Simulation summary

| compound | symmetry | system | functional | remark | result |
|---|---|---|---|---|---|
| ordered CdSn0.5Ge0.5P2 | I-4, no. 82 | p-type carriers | HSE06 with spin–orbit coupling | - | highest power factor over relaxation time (with a coefficient of at least 100 microvolt per K, 300 K) 11 ×10¹⁰ W/(m K² s) |
| Tm3Sb | P42/n, no. 86 | - | r2SCAN+rVV10 | - | field gradient Vzz (Sb) -2.80 ×10²¹ V/m²; field gradient's asymmetry (Sb) 0.30; quadrupole coupling size (Sb) 36.8 MHz; highest NQR line (Sb) 10.9 MHz |
| Co2Pt9 | C2/m | - | r²SCAN | - | formation energy -0.09 eV per atom |
| Ga4As3Bi | C2, no. 5 | indium-for-gallium substitution (next to 2 As and 2 Bi), 1 out of 24 | CAM-B3LYP | doubtful | computed widest gap near the Fermi level 1.525 eV; computed gap between filled and empty levels 1.525 eV |
| CuP10 | P-1, no. 2 | phosphorus-site vacancy, Wyckoff 2i, at 0.17 0.13 0.01 in direct coordinates | r2SCAN+rVV10 with HSE06 band edges | - | unpaired electrons (charge +1) 0.00; unpaired electrons (charge 0) 1; unpaired electrons (charge -1) 0.00 |
| Bi3Au2Sr | C2/m, no. 12 | - | r2SCAN+rVV10 | - | electrons per atom (filled shells, Au 5d) 9.7; band centre from the Fermi level (filled shells, Au 5d) -4.57 eV; electrons per atom (filled shells, Bi 6s) 1.9; band centre from the Fermi level (filled shells, Bi 6s) -10.79 eV; electrons per atom (filled shells, Bi 6p) 3.4; band centre from the Fermi level (filled shells, Bi 6p) -2.56 eV |
| RbKO6 | C2/m | - | AM05 | - | formation energy -0.76 eV per atom |
| Ni4YbAs2 | P42/mnm, no. 136 | - | r²SCAN | - | bulk modulus 151 GPa |
| NbTl2CsBr8 | P2/m, no. 10 | - | r2SCAN+rVV10 | - | mean Bader charge (Cs) 0.86 e; mean Bader charge (Tl) 0.69 e; mean Bader charge (Nb) 2.13 e; mean Bader charge (Br) -0.55 e |
| C4H7KO6 | Cc, no. 9 | - | r2SCAN+rVV10 shifted to the HSE06 gap | - | refractive index at long wavelengths 1.55; electronic permittivity 2.39; refractive index at 589 nm 1.56; birefringence at long wavelengths 0.036; birefringence at 589 nm 0.038; Abbe number 65 |
| SrNiCuSi | R3m | - | r²SCAN | - | formation energy -0.41 eV per atom |
| AlPdZrLi | F-43m, no. 216 | beryllium-for-lithium substitution, 1 out of 8 | GGA-PBEsol | - | computed gap between filled and empty levels 0.000 eV |